Computed values

Formula & Symmetry & System & Functional & Remark & Result \\
\hline
SrAlGaSe4 & Ama2 & - & DFT-r2SCAN & - & CBM effective mass 0.44 m₀ \\
cubic CaMn$_{7}$O$_{12}$ & #204 & - & r2SCAN+U & metallic, and in good metals electrons carry most of the heat & B/G 2.42; speed of longitudinal sound waves 7.82 km s⁻¹; transverse wave speed c$_{T}$ 4.03 km s⁻¹; average speed of sound 4.52 km s⁻¹; θ$_{D}$ 623 K; minimum phonon thermal conductivity 1.9 W/(m·K) \\
cubic Ba$_{2}$ScRhO$_{6}$ & #225 & - & DFT-r2SCAN & - & electric field gradient V$_{zz}$ at Ba 0.00 ×10²¹ V/m²; electric field gradient V$_{zz}$ at Sc 0.00 ×10²¹ V/m²; electric field gradient V$_{zz}$ at Rh 0.00 ×10²¹ V/m²; electric field gradient V$_{zz}$ at O 8.07 ×10²¹ V/m²; electric field gradient asymmetry η at the oxygen nucleus 0.00; O quadrupolar coupling constant C$_{Q}$ (absolute value) 4.99 MHz \\
SrAuAl6 & P4/mmm & - & PBEsol + spin-orbit coupling & - & energy below which phonons contribute half of the electrical resistivity at 77 K 10 meV \\
melt-quenched amorphous Si$_{0.62}$Al$_{0.38}$O$_{1.12}$N$_{0.46}$ & - & - & a learned potential & - & density 2.702 g/cc; atom density 80.684 atoms/nm³; average cation coordination number 4.092 \\
monoclinic Ca$_{3}$Cu$_{2}$Ga$_{4}$ & #12 & - & DFT-r2SCAN & - & ε$_{2}$^inter(0.5 eV) 60; ε$_{2}$^inter(0.75 eV) 42; ε$_{2}$^inter(1 eV) 35; ε$_{2}$^inter(1.25 eV) 24; ε$_{2}$^inter(1.5 eV) 24; ε$_{2}$^inter(2 eV) 16 \\
orthorhombic Ti$_{4}$SiN$_{2}$ & #63 & - & DFT-r2SCAN & - & atomic volume 12.1 Å³/atom \\
monoclinic cobalt diphosphide & #14 & evaluated at temperature T = 600 K & DFT-r2SCAN & - & third-order anharmonic force in classically sampled thermal configurations as a percent of the harmonic force 17; % of heat-carrying phonon scattering from 4ph processes 8; tunnelling contribution as a percentage of thermal conductivity 1 \\
tetragonal RuPt$_{2}$ & #139 & - & DFT-r2SCAN & - & total magnetic moment per atom 0.00 μB per atom \\
NaCr2Cl6 & C2/m & - & r2SCAN+U & - & Weiss constant θ 203 K \\
tetragonal Hf$_{2}$CrIn & #123 & - & DFT-r2SCAN & - & density of states at the Fermi level 0.50 per eV per atom \\
La2RhAl7 & P-4m2 & - & DFT-r2SCAN & - & La 5d partial density of states at the Fermi level per eV per La atom 0.52; La 4f partial density of states at the Fermi level per eV per La atom 0.068; Rh 4d partial density of states at the Fermi level per eV per Rh atom 0.52; Al 3p partial density of states at the Fermi level per eV per Al atom 0.20 \\